## In4GeO8 (C2/m, monoclinic)
MACE-MPA-0 (machine-learned potential) results
unit-cell volume: 367.7 Å³
number of formula units Z: 2
volume per atom: 14.14 Å³